First-principles data

compound, space group, system, observed, functional, remark, result
BaBiInBr6, P-31c, -, -, r2SCAN+rVV10, -, Ba-site V_zz 5.09 ×10²¹ V/m²; EFG asymmetry (Ba) 0.00; absolute value of the nuclear quadrupole coupling constant of barium 29.0 MHz; highest NQR transition frequency for Ba 14.5 MHz; Bi-site V_zz 1.64 ×10²¹ V/m²; EFG asymmetry (Bi) 0.00
Li2Sc2SiS6, Cc, -, -, MACE-MPA-0+D3(BJ) (machine-learned potential), doubtful: it relaxed to a cell whose proportions differ from the given one's by over 8%, formation enthalpy -1.5 eV/atom
"Fm-3m CdF2(110) on F-43m AlP(100), fit 4", -, -, -, r2SCAN+rVV10, -, work of separation (WoS) 2.23 J m⁻²; minimum atom–atom distance between film and substrate 1.72 Å; interfacial dipole shift -0.788 eV
Y0.125Gd0.875TiO3, Pnma, configurationally random alloy, -, r2SCAN+U, -, formation enthalpy -3.6 eV/atom
Pt5AlP, P4/mmm, -, -, PBEsol with spin–orbit coupling, -, (1/ρ)(dρ/dT) at 300 K 0.35 % per K; ρ(77 K) 4.4 micro-ohm cm; lowest 8 nm nanowire resistivity among the three axes at 300 K 51 micro-ohm cm; current-weighted electron mean free path at 300 K 21 nm; τ_Drude (300 K) 28 fs; κ_el at 300 K from the Wiedemann–Franz relation 33 W/m·K
V5S8, P-1, -, -, r2SCAN, -, g(E_F) 0.28 per eV per atom
C6H6S6, P21/c, -, -, r2SCAN+rVV10, -, elastic tensor component C44 8.3 GPa; elastic tensor component C55 2.6 GPa; elastic tensor component C66 11.2 GPa; elastic tensor component C15 1.0 GPa; elastic tensor component C25 -0.8 GPa; elastic tensor component C35 1.5 GPa
Ce2Th3PuP6, C2/m, -, -, r2SCAN, -, J_s 0.13 T; spin polarization at the Fermi level 10 %
Ca3MgGe6, Pm, -, -, PBEsol, -, formation enthalpy -0.3 eV/atom
MgZrPd, P31m, "Ta substituting for Zr, 1 in 9", -, HSE06, -, DOS within ~0.4 eV of E_F 0.667 states/eV per atom
LaPdSbO6, P312, Si at the Sb position, -, r2SCAN with HSE06 band edges, further charges may be stable, emission FWHM at 300 K for electron capture in charge state 0 0.41 eV
Mn3GaN, Pm-3m, -, "ordered moment 2.34 μB (cubic, for Mn, 4.2 K)", r2SCAN, -, largest local moment 3.14 μ_B; J_s 0.64 T; magnitude of the spin polarisation P at the Fermi energy 14 %; ferromagnetic stabilization energy relative to the lowest competing magnetic order -108 meV per magnetic atom
TlLuS2, R-3m, -, -, r2SCAN, -, avg. Bader vol. (Tl) 29.2 Å3; avg. Bader vol. (Lu) 13.9 Å3; avg. Bader vol. (S) 28.6 Å3
HgInAlTe4, I-4, -, -, optB88-vdW, -, electron band mass 0.10 mₑ
PdCu6Ge2, Immm, -, -, r2SCAN, -, absolute value of the nuclear quadrupole coupling constant of germanium 54.8 MHz; highest NQR transition frequency for Ge 8.57 MHz
CaZrRuO6, P-31c, -, -, r2SCAN, -, avg. Bader vol. (Ca) 12.2 Å3; avg. Bader vol. (Zr) 10.2 Å3; avg. Bader vol. (Ru) 9.3 Å3; avg. Bader vol. (O) 14.5 Å3
amorphous Sb16Te64Se20, -, -, -, r2SCAN+rVV10, a learned potential made the glass; this method failed its lab check; its conductivities tend to be low, Allen–Feldman (AF) thermal conductivity at T = 300 K 0.151 W/m·K; thermal diffusivity α at 300 K 0.129 mm²/s
Fm-3m Co2MnSi(211) on Pnma SrCaSi(001), -, -, -, r2SCAN+rVV10, this method failed a lab check: work of separation, work of separation (WoS) 1.97 J m⁻²
La5RhTe4, I4/mmm, -, -, r2SCAN+rVV10, -, CIELAB lightness L* 55; redness (a*) 5; CIELAB yellow-blue coordinate b* -7; chroma (C*_ab) 8
ordered Zn0.5Mg0.5Se, Pmc21, -, -, PBEsol, without LO-TO splitting, ω_max(Γ) 291 1/cm
sinoite (Si2N2O), -, complex formed by a Si monovacancy and F at the O position, -, PBE0, the host may rearrange around F_O–v_Si(+1); the host may rearrange around F_O–v_Si(0), (1+/0) charge transition level above the VBM 2.87 eV
ZnScGaO4, Imma, -, -, r2SCAN, -, Pugh ratio (K/G) 2.26; longitudinal wave speed c_L 7.33 km/s; transverse wave speed c_T 3.87 km/s; mean acoustic wave velocity 4.32 km/s; Debye temperature T_D 577 K; minimum lattice contribution to the thermal conductivity 1.7 W/m·K
Ti7W6O30, P3, -, -, r2SCAN, -, formation enthalpy -2.7 eV/atom
Ca2Cu17, R-3m, -, -, r2SCAN, -, hyperbolic window width 0.00 eV; average interband dielectric loss factor ε″ over the 800–2500 nm band 35
SrY2GeN4, Cmcm, holes in the valence band, -, r2SCAN with spin–orbit coupling, -, peak τ-scaled power factor σS²/τ at 300 K 22 ×10¹⁰ W/(m K² s); peak τ-scaled power factor σS²/τ at 600 K 38 ×10¹⁰ W/(m K² s); peak τ-scaled power factor σS²/τ at 900 K 48 ×10¹⁰ W/(m K² s)
Cd4Zn3S5Te2, R3m, biaxially strained by -0.5% in the (0001) plane, -, HSE06, -, computed energy gap 0.5 eV
Sc14HfNb, Amm2, -, -, r2SCAN, -, density of states at the Fermi level with spin-orbit coupling 1.04 per eV per atom; cohesive energy with SOC 4.21 eV/atom
HgSnBiSb, I212121, -, -, r2SCAN, -, average volume per atom 37 Å3/atom
CaCo2Si3, Cmcm, -, -, r2SCAN, -, Ca-site V_zz -1.50 ×10²¹ V/m²; EFG asymmetry (Ca) 0.57; absolute value of the nuclear quadrupole coupling constant of calcium 1.48 MHz; highest NQR transition frequency for Ca 0.307 MHz; Co-site V_zz -2.74 ×10²¹ V/m²; EFG asymmetry (Co) 0.27
ordered Cs0.5Rb1.5HgSn, Pm, 119Sn Mössbauer spectrum, -, r2SCAN, -, average Mössbauer isomer shift (IS) referenced to CaSnO3 or SnO2 2.11 mm/s
La2Pd5Ge, I4mm, -, -, r2SCAN, -, imaginary part of the dielectric constant due to interband transitions at 3 eV 13; imaginary part of the dielectric constant due to interband transitions at 5 eV 8.9
P63/mmc CuS(0001) on C2/c BiVO4(110), -, -, -, r2SCAN+rVV10, -, minimum atom–atom distance between film and substrate 2.05 Å